Calculated properties

When thortveitite-type lutetium pyrosilicate is calculated with HSE, the cell volume is 277.6 Å³ and the number of atoms in the cell is 22.

We ran GGA-PBEsol on WPt2Ni2 (C2/m) and found that its conventional cell volume (Z = 2) is 132.2 Å³.

We ran r2SCAN+U on AlW3O8 (P-1) and found that its unit cell volume (Z = 2) is 256.3 Å³.

When ordered KBr0.75Cl0.25 (Pm-3m) is calculated with GGA-PBEsol, the unit cell volume (8 atoms) is 272.5 Å³.

We ran GGA-PBEsol on Y2HfSiO7 (Cm) and found that its unit cell volume (22 atoms) is 317.0 Å³ and its volume per atom is 14.41 Å³.

We ran r²SCAN on W6Co6Si (R-3m) and found that its volume of the unit cell (hexagonal axes, Z = 3) is 489.5 Å³.

We ran MACE-MPA-0 (machine-learned potential) on BaCu2O3 (Cmmm) and found that its cell volume V (12 atoms) is 186.4 Å³ and its volume per atom is 15.54 Å³.

We ran r2SCAN+rVV10 on Na2Ba4C12H7 (P-3m1) and found that its conventional cell volume is 358.8 Å³, its number of formula units Z is 1 and its volume per atom is 14.35 Å³.

When tin dioxide (SnO2) (Pmn21) is calculated with MACE-MPA-0+D3(BJ) (machine-learned potential), the volume of the unit cell (6 atoms) is 68.94 Å³.

We ran HSE on Ti3SiN4 (Pm-3m) and found that its unit cell volume is 74.80 Å³, its number of formula units Z is 1 and its volume per atom is 9.350 Å³.

We ran GGA-PBEsol on TaIr2Co (Ama2) and found that its volume of the unit cell is 220.8 Å³ and its number of formula units Z is 4.

When BaTm2O4 (Cmcm) is calculated with r²SCAN, the unit cell volume (28 atoms) is 422.8 Å³.

When Pt5ZnSi (P4/mmm) is calculated with r²SCAN, the cell volume is 106.0 Å³, the number of atoms in the cell is 7 and the volume per atom is 15.15 Å³.

When Sn3P2Se6 (P-3) is calculated with GGA-PBEsol, the unit cell volume is 290.8 Å³ and the number of formula units Z is 1.

We ran HSE on Ba2CoZnN2 (Pmmm) and found that its volume of the conventional unit cell is 121.2 Å³ and its number of formula units Z is 1.

When Hf2IrPdSnAs (R3m) is calculated with r²SCAN, the cell volume V (hexagonal axes, 18 atoms) is 359.6 Å³ and the volume per atom is 19.98 Å³.

We ran GFN1-xTB (tight binding) on Ag (Im-3m) and found that its conventional cell volume (2 atoms) is 38.13 Å³.

When NaLiAg6Ni2Pd2O12 (R3) is calculated with r2SCAN+U, the cell volume V (hexagonal axes) is 853.2 Å³ and the number of formula units Z is 3.

When CuAl3P2Se2 (P-4m2) is calculated with GGA-PBEsol, the unit cell volume (8 atoms) is 167.1 Å³ and the volume per atom is 20.89 Å³.

When NbMo2Ru9 (P-3m1) is calculated with r2SCAN+rVV10, the unit-cell volume is 168.9 Å³ and the number of formula units Z is 1.

We ran r²SCAN on BiHP4O12 (P-1) and found that its unit cell volume is 458.6 Å³ and its number of formula units Z is 2.

We ran PBE+D3(BJ) on selenium disulfide (SeS2) (C2) (remark: doubtful) and found that its unit cell volume (6 atoms) is 139.5 Å³.

We ran r²SCAN on MnCoGe2 (Pmn21) and found that its unit cell volume is 1241 Å³, its number of formula units Z is 20 and its volume per atom is 15.51 Å³.

When zirconium monoxide (ZrO) (P4/nmm) is calculated with GGA-PBEsol, the conventional cell volume (Z = 2) is 50.13 Å³.

We ran HSE on cubic yttrium oxyfluoride (F-43m) and found that its cell volume V is 155.4 Å³ and its number of atoms in the cell is 12.

When Cu2ZnGa2S5 (Cm) is calculated with GGA-PBEsol, the conventional cell volume is 369.8 Å³ and the number of formula units Z is 2.

We ran GGA-PBEsol on cubic strontium hafnate and found that its volume of the unit cell is 69.66 Å³ and its number of formula units Z is 1.

We ran OFR2 on KSrTi2O6 (P4/mmm) and found that its unit cell volume is 119.3 Å³, its number of atoms in the cell is 10 and its volume per atom is 11.93 Å³.

We ran GGA-PBEsol on Mg6SiSnGe (Imm2) and found that its volume of the conventional unit cell (18 atoms) is 407.5 Å³.

We ran HSE on IrGe2 (I4/mcm) and found that its unit cell volume is 188.2 Å³, its number of formula units Z is 4 and its volume per atom is 15.69 Å³.

When La8AgAuAl2 (I4/mmm) is calculated with r²SCAN, the unit-cell volume is 720.9 Å³, the number of formula units Z is 2 and the volume per atom is 30.04 Å³.

When iodine monobromide (IBr) (Cmcm) is calculated with HSE06+D3, the conventional cell volume (Z = 4) is 336.8 Å³ and the volume per atom is 42.10 Å³.